Simulation summary

Q: What does PET-OMat-S (machine-learned potential) give for cubic double perovskite Ba$_{2}$CaOsO$_{6}$ (remark: not the ground state)?
A: The volume of the unit cell (Z = 4) is 604.8 Å³ and the volume per atom is 15.12 Å³.

Task: estimate the DFT (PBEsol) result for HfS$_{2}$ (Pbca, orthorhombic).
Answer: volume of the unit cell 455.4 Å³ and number of atoms in the cell 24

Task: estimate the DFT (r2SCAN) result for Be$_{2}$SSe (P-4m2, tetragonal).
Answer: volume of the unit cell 63.26 Å³ and number of formula units Z 1

Q: What does DFT (PBEsol) give for Mg2AuInS4 (I-42m)?
A: The volume of the unit cell is 367.4 Å³, the number of formula units Z is 2 and the volume per atom is 22.96 Å³.

Q: What does BEEF-vdW give for GaBPAs (R3m, rhombohedral)?
A: The volume of the unit cell (hexagonal axes, 12 atoms) is 210.1 Å³.

Task: estimate the hybrid DFT (HSE06) result for In$_{2}$GaN$_{2}$As (P3m1, trigonal).
Answer: volume of the unit cell (Z = 1) 106.1 Å³

Q: What does DFT (r2SCAN) give for ZrIrSn (Pnma, orthorhombic)?
A: The volume of the unit cell is 235.8 Å³ and the number of atoms in the cell is 12.

Task: estimate the HSEsol result for RuCo$_{2}$NiRh$_{2}$Al$_{6}$ (Pmm2, orthorhombic).
Answer: volume of the unit cell (Z = 1) 144.6 Å³

Q: What does DFT (r2SCAN) give for Nb$_{2}$VS$_{3}$ (R32, rhombohedral)?
A: The volume of the unit cell (hexagonal axes) is 268.1 Å³ and the number of atoms in the cell is 18.

Task: estimate the SevenNet-l3i5 (machine-learned potential) result for LaNiAs (P6$_{3}$/mmc, hexagonal).
Answer: volume of the unit cell (Z = 2) 124.6 Å³

Task: estimate the DFT (PBEsol) result for Hf$_{3}$ZrC$_{4}$ (P-6m2, hexagonal).
Answer: volume of the unit cell 98.55 Å³, number of formula units Z 1 and volume per atom 12.32 Å³

Task: estimate the DFT (PBEsol) result for KMg$_{4}$P$_{3}$ (P4/mmm, tetragonal).
Answer: volume of the unit cell 186.6 Å³ and number of atoms in the cell 8

Task: estimate the DFT (PBEsol) result for Mn$_{3}$Co$_{3}$GaPb (P4mm, tetragonal).
Answer: volume of the unit cell (8 atoms) 103.6 Å³

Task: estimate the GFN1-xTB (tight binding) result for CsCl-type AgI (Pm-3m).
Answer: volume of the unit cell 54.03 Å³, number of atoms in the cell 2 and volume per atom 27.02 Å³

Q: What does DFT (r2SCAN) give for AgCdSb$_{2}$O$_{7}$ (Imma, orthorhombic)?
A: The volume of the unit cell (44 atoms) is 542.5 Å³.

Q: What does DFT (r2SCAN) give for Mn2FeGe (F-43m)?
A: The volume of the unit cell is 201.9 Å³ and the number of atoms in the cell is 16.

Q: What does r2SCAN+rVV10 give for LaAgSb$_{2}$ (P4/nmm, tetragonal)?
A: The volume of the unit cell is 211.3 Å³, the number of formula units Z is 2 and the volume per atom is 26.41 Å³.

Q: What does DFT (PBE) give for Pb2STe (Pm)?
A: The volume of the unit cell is 132.8 Å³ and the number of formula units Z is 1.

Q: What does DFT (PBE) give for rutile HfO$_{2}$?
A: The volume of the unit cell (6 atoms) is 77.32 Å³.

Q: What does DFT (PBEsol) give for PbSn (P2/c, monoclinic)?
A: The volume of the unit cell (4 atoms) is 115.4 Å³.

Q: What does rVV10 give for Sn2Pt2S6TeSe (Cm)?
A: The volume of the unit cell (24 atoms) is 551.2 Å³.

Task: estimate the r2SCAN+rVV10 result for Na$_{2}$MoTcO$_{6}$ (P2$_{1}$/c, monoclinic).
Answer: volume of the unit cell 221.0 Å³, number of atoms in the cell 20 and volume per atom 11.05 Å³

Task: estimate the BEEF-vdW result for LaPtSbO$_{6}$ (P-31m, trigonal).
Answer: volume of the unit cell (18 atoms) 263.4 Å³

Q: What does DFT (PBE) give for RuCoAl$_{2}$ (I4/mmm, tetragonal)?
A: The volume of the unit cell is 203.6 Å³ and the number of atoms in the cell is 16.